[MACE-MPA-0 (machine-learned potential)] Sc₂V₃O₈ [No. 12]: unit cell volume = 296.4 Å³, number of formula units Z = 2
[r2SCAN+rVV10] SnBr₂ (tin dibromide) [No. 62]: volume of the conventional unit cell = 374.0 Å³, number of formula units Z = 4
[CAM-B3LYP] KCa₂TaO₅ [No. 71]: unit cell volume = 259.4 Å³, number of atoms in the cell = 18, volume per atom = 14.41 Å³
[r2SCAN meta-GGA] CaMgF₄ [No. 14]: unit cell volume (24 atoms) = 295.9 Å³, volume per atom = 12.33 Å³
[GFN1-xTB (tight binding)] Ir₈Co [No. 139]: volume of the conventional unit cell (18 atoms) = 263.0 Å³
[DFT (PBEsol)] Lu₂O₃ (lutetium sesquioxide) [No. 148]: volume of the conventional unit cell (hexagonal axes) = 427.4 Å³, number of formula units Z = 6, volume per atom = 14.25 Å³
[PET-OMat (a learned potential that was trained on PBE), at its own relaxed structure and not DFT's] PbSiO3 [P2/c]: unit cell volume = 940.8 Å³, number of formula units Z = 12
[HSEsol] Cu₂CdSiTe₂Se₂ [No. 42]: volume of the conventional unit cell (Z = 4) = 784.3 Å³
[r2SCAN meta-GGA] VW₆O₁₂ [No. 1]: volume of the conventional unit cell = 239.4 Å³, number of formula units Z = 1, volume per atom = 12.60 Å³
[DFT (PBE)] Nb₂CN [No. 123]: unit cell volume (Z = 1) = 44.06 Å³
[DFT (PBE)] La₂Pd₃IrSi₄ [No. 99]: conventional cell volume = 184.2 Å³, number of atoms in the cell = 10
[DFT (PBEsol)] FeCo6 [R-3]: unit cell volume (hexagonal axes) = 220.4 Å³, number of formula units Z = 3, volume per atom = 10.50 Å³
[WC] Ba₃CaZn₂N₂Sb₂ [No. 6]: conventional cell volume = 264.7 Å³, number of formula units Z = 1
[r2SCAN meta-GGA] Sr₃BiO₅ [No. 1]: volume of the conventional unit cell = 614.2 Å³, number of atoms in the cell = 36
[r2SCAN meta-GGA] Sr₈RuIrO₁₂ [No. 148]: conventional cell volume (hexagonal axes) = 983.8 Å³, number of formula units Z = 3, volume per atom = 14.91 Å³
[PET-MAD-S 1.6 (machine-learned potential)] NaCl-type stannous selenide: unit cell volume = 219.2 Å³, number of formula units Z = 4
[r2SCAN+rVV10] AgMo(PO4)F2 [P21/c]: cell volume = 453.2 Å³, number of formula units Z = 4, volume per atom = 12.59 Å³
[DFT (PBEsol)] SnSiO4 [P63]: unit cell volume = 230.3 Å³, number of formula units Z = 2
[r2SCAN meta-GGA] tetragonal SrSnO3 [I4/mcm]: unit-cell volume (20 atoms) = 265.2 Å³, volume per atom = 13.26 Å³
[r2SCAN meta-GGA] OsPTe [P21/c]: cell volume (Z = 4) = 226.1 Å³
[DFT (PBE)] La2RuMnSi2 [P-4m2]: cell volume (Z = 1) = 127.4 Å³
[DFT-LDA] CdSnO₂ [No. 99]: conventional cell volume = 64.90 Å³, number of formula units Z = 1
[rev-vdW-DF2] Nb₂SnMoSe₈ [No. 25]: cell volume V = 272.5 Å³, number of atoms in the cell = 12, volume per atom = 22.71 Å³
[DFT-LDA] Cu5AgP [P4/mmm]: unit cell volume = 87.61 Å³, number of formula units Z = 1, volume per atom = 12.52 Å³
[PET-MAD-S 1.6 (machine-learned potential)] V₆BiSb [No. 187]: unit cell volume (8 atoms) = 127.3 Å³
[optB86b-vdW] LaBiOTe₂ [No. 129]: cell volume = 291.0 Å³, number of atoms in the cell = 10, volume per atom = 29.10 Å³
[revPBE+D3] In₄Se₃ (tetraindium triselenide) [No. 58]: cell volume = 759.6 Å³, number of atoms in the cell = 28, volume per atom = 27.13 Å³
[PET-OMat-S (machine-learned potential)] Y₂Zn₄AlGa₃ [No. 21]: unit cell volume = 369.9 Å³, number of atoms in the cell = 20
[PET-OMat-S+D3(BJ) (machine-learned potential)] Sb₄SeTe₅ [No. 8]: cell volume V (20 atoms) = 617.1 Å³
[DFT (PBE)] Ba₂TiWO₆ [No. 123]: unit-cell volume (Z = 1) = 132.7 Å³
[r2SCAN+rVV10] wurtzite CuI [P63mc]: volume of the conventional unit cell = 106.9 Å³, number of atoms in the cell = 4, volume per atom = 26.73 Å³
[r2SCAN meta-GGA] LaAgO2 [P63/mmc]: cell volume = 155.5 Å³, number of atoms in the cell = 8, volume per atom = 19.44 Å³